Within DFT-LDA, a neutral Cs interstitial in Cs5HF4 [I4/m] (30-atom cell) (remark: doubtful: the moment doesn't fit the electron count, so bands are partly filled on this k-mesh) is found to have a net spin magnetisation per cell of 0.759 μ_B and a largest atomic spin magnetic moment of 0.211 μ_B.
Within r2SCAN+D3(BJ)-ATM, a neutral O vacancy (next to 5 Mg and 1 V) in CaMg6VO8 [P4/mmm] (32-atom cell) is found to have a net spin magnetisation per cell of 6 μ_B and a largest atomic spin magnetic moment of 2.361 μ_B.
Within DFT (PBEsol), S replacing Br (S_Br) in RbCaBrI2 [#11] (1 in 6) is found to have a net spin magnetisation per cell of 1 μ_B.
Within DFT-LDA, Au replacing Nb (Au_Nb) in layered LiNbO2 (1 in 8) is found to have a net spin magnetisation per cell of 2 μ_B and a largest atomic spin magnetic moment of 0.192 μ_B.
A neutral Pd vacancy in Pd2OCl2 [I41/amd] (30-atom cell) was studied in r2SCAN meta-GGA, where its net spin magnetisation per cell equals 2 μ_B and its largest atomic spin magnetic moment equals 0.327 μ_B.
A neutral Pd vacancy (site 4 of 5) in VCrPd14 [P4/mmm] (32-atom cell) was studied in TASK (remark: doubtful), where its net spin magnetisation per cell equals 7.639 μ_B.
Ba substituting for Y in delafossite YCuO2 [R-3m] (1 in 7) was studied in LDA+U, where its net spin magnetisation per cell equals 1 μ_B and its largest atomic spin magnetic moment equals 0.128 μ_B.
Within r2SCAN meta-GGA, F substituting for O (site 1 of 3) in Sr2GeO4 [Ama2] (1 in 24) is found to have a net spin magnetisation per cell of 1 μ_B and a largest atomic spin magnetic moment of 0.228 μ_B.
Within AM05, Ge substituting for O (2-fold site) in palmierite-type Ba3Nb2O8 [R-3m] (1 in 32) is found to have a net spin magnetisation per cell of 1.999 μ_B and a largest atomic spin magnetic moment of 0.573 μ_B.
Ge replacing Ga (Ge_Ga) (site 2 of 4) in ordered GaSe0.5S0.5 [#187] (1 in 24) was studied in r2SCAN+D3(BJ) (remark: doubtful), where its net spin magnetisation per cell equals 0.250 μ_B and its largest atomic spin magnetic moment equals 0.051 μ_B.
Mn substituting for Cr in VMo2CrO6 [R3] (1 in 4) was studied in DFT (PBEsol) (remark: doubtful), where its net spin magnetisation per cell equals 0.001 μ_B and its largest atomic spin magnetic moment equals 0.001 μ_B.
Within DFT (PBEsol), Cr replacing Si (Cr_Si) in MgSiO3 post-perovskite [#63] (16.7% Cr) is found to have a net spin magnetisation per cell of 2 μ_B and a largest atomic spin magnetic moment of 1.726 μ_B.
Within mTASK, Ag replacing Ti (Ag_Ti) in ramsdellite TiO2 (1 in 8) is found to have a net spin magnetisation per cell of 1 μ_B and a largest atomic spin magnetic moment of 0.456 μ_B.
Within BEEF-vdW, Te replacing I (Te_I) in CaI2 [#166] (1 in 24) is found to have a net spin magnetisation per cell of 1.003 μ_B.
Within r2SCAN meta-GGA, Fe replacing Mn (Fe_Mn) in Na2MnGeO4 [#7] (1 in 4) is found to have a net spin magnetisation per cell of 19.07 μ_B and a largest atomic spin magnetic moment of 4.177 μ_B.
Within HSE06 hybrid DFT, Dy replacing Lu (Dy_Lu) in scheelite LuVO4 (25% Dy) is found to have a net spin magnetisation per cell of 5 μ_B and a largest atomic spin magnetic moment of 4.915 μ_B.